ZrRhSi (space group Pnma) / DFT-r2SCAN / magnetic moment: 0.00 μB/formula unit
HfZr8Co2 (space group P-1) / DFT-r2SCAN / total magnetic moment: 0.00 μB/formula unit
Mn(OH)Br (space group P3m1) / r2SCAN+rVV10 / net moment: 0.00 μB/formula unit
lanthanum monofluoride (LaF) (space group P-3m1) / DFT-r2SCAN (remark: the magnetic order is undecided) / magnetic moment per formula unit: 0.1 μB
NbV3O8 (space group Cmmm) / HSE03 / net moment m per formula unit: 4.00 Bohr magnetons
CsRb5BaSi8O20 (space group Pc) / DFT-r2SCAN / total magnetic moment per formula unit: 0.00 μB
Co4PtGa5 (space group R-3m) / DFT-r2SCAN / net magnetic moment: 1.59 μB per formula unit
V3As2 (space group P4/m) / DFT-PBEsol / total magnetic moment per formula unit: 0.68 μB
Y3WN5 (space group C2/m) / DFT-r2SCAN / total magnetic moment per formula unit: 0.00 μB
CoAlV2O8 (space group Pm) / DFT-PBE / total magnetic moment: 0.00 μB/formula unit
Ni2TiS4 (space group Cm) / DFT-r2SCAN / magnetic moment: 0.00 μB/formula unit
Al3CO2 (space group R-3m) / r2SCAN+rVV10 (remark: the magnetic order is undecided) / net magnetic moment: 0.58 μB per formula unit
Mg5CBi2 (space group Cmcm) / r2SCAN+rVV10 / total magnetic moment: 0.00 μB/formula unit
PbSbTeSeI (space group P321) / r2SCAN+rVV10 / net magnetic moment: 0.00 μB/formula unit
Ni34Ti3O40 (space group I4/mmm) / r2SCAN+U / magnetic moment: 0.00 μB/formula unit
Ba4Ag3Si20 (space group R3c) / DFT-r2SCAN / net moment: 0.00 μB/formula unit
Y4Al2N (space group I4/mmm) / DFT-PBEsol / net moment per formula unit: 0.00 μB
NaCo2As3O10 (space group P-1) / r2SCAN+U / total spin moment: 0.00 μB per formula unit
La2Ge3Te5Se3S2 (space group Pmn2_1) / vdW-DF3-opt2 / magnetic moment: 0.00 μB/formula unit
MgHf3Pt2 (space group Fd-3m) / DFT-r2SCAN / total magnetic moment: 0.00 μB per formula unit
MgNbSe3 (space group P-1) / r2SCAN+rVV10 / magnetic moment per formula unit: 0.00 μB
zinc nitride (Zn3N2) (space group R-3m) / DFT-r2SCAN / total magnetic moment per formula unit: 0.00 μB
Cr2Mo3N6 (space group Cm) / DFT-r2SCAN / magnetic moment per formula unit: 0.00 μB
Co2AlB2 (space group Pmmm) / DFT-r2SCAN (remark: the magnetic order is undecided) / magnetic moment: 0.98 μB per formula unit